First-principles data

Q: What does r2SCAN meta-GGA give for ZrTaC in Pmmn, No. 59?
A: The unscreened plasma energy of the conduction electrons is 3.93 eV, the lowest principal unscreened plasma frequency is 2.46 eV, the lowest plasmon excitation energy is 18.84 eV, the absorptance averaged over the solar spectrum in the opaque limit is 46 %, the luminous transmittance of a 10 nm thick film is 25 % and the spectral extent of optical hyperbolicity is 0.00 eV.

Q: What does r2SCAN+rVV10 shifted to the HSE06 gap give for C4H4O2N2 in P-1?
A: The refractive index n (λ → ∞) is 1.79, the ε$_∞$ is 3.22, the 589 nm refractive index is 1.85, the static electronic birefringence is 0.564, the birefringence Δn at 589 nm is 0.623 and the V-number is 18.

Q: What does r2SCAN+rVV10 give for the (001) surface of CaB4O6F2 in P-1?
A: The γ$_{surf}$ is 0.4 J m⁻².

Task: estimate the vdW-DF-cx result for ordered Cs$_{0.5}$Rb$_{0.5}$HBr$_2$ in I422, No. 97.
Answer: mean atomic volume 32 Å^3/atom

Task: estimate the r2SCAN meta-GGA result for ordered V$_2$Ge$_{0.5}$Si$_{0.5}$C in P$\bar{6}$m2, No. 187.
Answer: minimum vanadium–carbon bond distance d$_{min}$ 2.03 Å, minimum vanadium–silicon bond distance d$_{min}$ 2.53 Å and minimum vanadium–germanium bond distance d$_{min}$ 2.60 Å

Task: estimate the r2SCAN meta-GGA result for Y$_3$Zn$_3$Ga$_2$ in Cmcm, No. 63.
Answer: L* value 77, CIE a* 2, color parameter b* 7 and CIELAB chroma C* 7

Task: estimate the HSE06 hybrid DFT result for Zn(H$_2$PO$_4$)$_2$·2H$_2$O in P2$_1$/c, No. 14.
Answer: calculated direct band gap 7.09 eV and calculated band gap with SOC 7.04 eV

Task: estimate the r2SCAN meta-GGA result for PtInF$_6$ in P$\bar{1}$, No. 2.
Answer: electron effective mass at 18° from the normal to the ab plane 1.4 m_e, electron effective mass along a direction 16° from [100] 2.6 m_e and effective electron mass at 22° to the b* axis 3.5 m_e

Q: What does r2SCAN meta-GGA give for IrAuZn$_2$ in I4/mmm, No. 139?
A: The zinc electric field gradient (V$_{zz}$) is -1.99 ×10²¹ V/m², the asymmetry parameter of the electric field gradient at Zn is 0.00, the Zn quadrupolar coupling magnitude is 5.88 MHz and the highest Zn NQR frequency is 1.76 MHz.

Task: estimate the GW (G0W0@HSE06) result for Sr2Ge2Se5 in P21/c.
Answer: calculated E$_{gap}$ 2.7 eV

Task: estimate the rVV10 result for Sn2TiSe4Te2 in C2/m.
Answer: distance from tellurium to the closest atom in its first coordination shell 2.763 Å and longest Te bond length in the first coordination shell 2.763 Å

Q: What does the study of a defect in HSE06 (with r2SCAN's lattice and size correction) give for a Mg interstitial defect in TiSn$_4$O$_{10}$ in P$\bar{1}$, No. 2?
A: The HSE06 energy separation between the deepest defect level and the nearest band edge is 0.56 eV.

Task: estimate the r2SCAN meta-GGA result for ZnTeO$_4$ in P2/c, No. 13 (600 K).
Answer: cubic-to-harmonic force ratio in percent at classical thermal displacements 19, percent of heat-carrying phonon scattering due to four-phonon processes 17 and off-diagonal contribution to lattice thermal conductivity in percent 15

Q: What does r2SCAN+rVV10 give for a LaZn$_5$(11$\bar{2}$1)/BAsO$_4$(100) junction (remark: this method failed a lab check: work of separation)?
A: The ideal work of separation (W$_{sep}$) is 1.43 J m⁻².

Task: estimate the r2SCANh result for GaTi$_2$SbO$_8$ in P2$_1$/c, No. 14.
Answer: calculated direct band gap 3.61 eV, calculated band gap with SOC 3.61 eV, density 5.43 g/cm3 and formation energy with respect to competing phases 32 meV per atom

Q: What does OFR2 give for Te substituting for As (site 1 of 2) in B$_5$N$_3$As$_2$ in Cm, No. 8 (1 out of 6) (remark: doubtful: it includes the strain energy of another functional's geometry)?
A: The substitutional energy is 4.1 eV.

Task: estimate the r2SCAN meta-GGA result for V$_{12}$GaSi$_3$ in Pmmm, No. 47.
Answer: magnetic moment per atom 0.2 Bohr magnetons per atom

Q: What does r2SCAN meta-GGA give for a zinc blende AlN(110) slab?
A: The γ$_{surf}$ is 2.5 J m⁻².

Task: estimate the r2SCAN meta-GGA result for Sr$_2$Pd$_4$Ge$_3$Bi in P$\bar{4}$m2, No. 115.
Answer: imaginary part of the interband dielectric function at 0.5 eV 57, imaginary part of the interband dielectric function at 0.75 eV 49, imaginary part of the interband dielectric function at 1 eV 36, imaginary part of the interband dielectric function at 1.25 eV 25, imaginary part of the interband dielectric function at 1.5 eV 17 and imaginary part of the interband dielectric function at 2 eV 11

Task: estimate the r2SCAN meta-GGA result for Ti$_3$InN in Pm$\bar{3}$m, No. 221 ((001) in-plane biaxial strain of +1%).
Answer: total energy per atom referenced to zero strain -1.658 meV per atom and mean in-plane stress σ$_∥$ (positive = tensile) -0.365 GPa

Q: What does r2SCAN meta-GGA give for CaZn$_2$Ge$_2$ in C2/m, No. 12?
A: The formation energy per atom is -0.4 eV atom⁻¹.

Q: What does r2SCAN with HSE06 band edges give for Mo substituting for As in cristobalite-type BAsO$_4$ in I$\bar{4}$, No. 82?
A: The zero-phonon transition energy for hole capture by the q = 0 defect is 3.90 eV, the E$_{rel}$ (h⁺ capture at q = 0) is 1.11 eV, the mean phonon energy E$_{ph}$ for capture of a hole by the 0 charge state is 113 meV, the S (Huang–Rhys, lower bound) for h⁺ capture at q = 0 is 9.8, the classical hole capture barrier from the configuration coordinate diagram (initial charge 0) is 1.75 eV and the luminescence peak if a centre of charge 0 captures a hole radiatively is 2.79 eV.

Q: What does r2SCAN+rVV10 with HSE06 band edges give for the Al(111)/BaI$_2$(001) interface (remark: this method failed a lab check: a barrier's change between two metals on one substrate)?
A: The barrier height Φ$_{Bn}$ is 1.81 eV and the barrier height Φ$_{Bp}$ is 2.09 eV.

Task: estimate the DFT (PBEsol) result for Ba4Zr3TiO12 in P4/mmm.
Answer: electron effective mass 0.70 m_e

Q: What does r2SCAN meta-GGA give for Sc$_{12}$Cu$_5$In in Immm, No. 71?
A: The indium electric field gradient (V$_{zz}$) is 5.15 ×10²¹ V/m², the asymmetry parameter of the electric field gradient at In is 0.53, the In quadrupolar coupling magnitude is 96.1 MHz and the highest In NQR frequency is 15.6 MHz.

Q: What does HISS give for Hf$_2$Cu$_2$AlSiAs$_2$ in P$\bar{4}$m2, No. 115?
A: The mean atomic volume is 16 Å^3/atom.

Q: What does r2SCAN meta-GGA give for Ba5IrAg in C2/c?
A: The silver electric field gradient (V$_{zz}$) is 2.39 ×10²¹ V/m² and the asymmetry parameter of the electric field gradient at Ag is 0.86.

Q: What does r2SCAN+rVV10 give for PtVS4 in P1?
A: The minimum vanadium–sulfur bond distance d$_{min}$ is 2.23 Å and the minimum platinum–sulfur bond distance d$_{min}$ is 2.36 Å.

Q: What does r2SCAN+U+rVV10 give for Cs$_3$Cr$_2$Cl$_9$ in P6$_3$/mmc, No. 194?
A: The magnetic moment per atom is 0.0 Bohr magnetons per atom.

Q: What does r2SCAN+U give for La$_3$Ni$_2$O$_7$ in Cmcm, No. 63 (remark: without LO-TO splitting)?
A: The highest phonon wavenumber at q = 0 (without LO–TO splitting) is 614 cm⁻¹.

Task: estimate the r2SCAN meta-GGA result for Ti$_3$Mn$_2$RuSi$_3$ in Amm2, No. 38.
Answer: 3d orbital population per Ti atom (occupied states) 3.0, DOS-weighted average of E − E$_F$ over occupied Ti 3d states -2.08 eV, 3d orbital population per Mn atom (occupied states) 5.9, DOS-weighted average of E − E$_F$ over occupied Mn 3d states -2.16 eV, 4d orbital population per Ru atom (occupied states) 7.5 and DOS-weighted average of E − E$_F$ over occupied Ru 4d states -3.05 eV

Q: What does r2SCAN with HSE06 band edges give for Ba vacancy in BaPr2Sc2O7 in P42/mnm (remark: further charges may be stable)?
A: The free-to-bound emission linewidth at 300 K (electron capture in charge state -1) is 0.65 eV.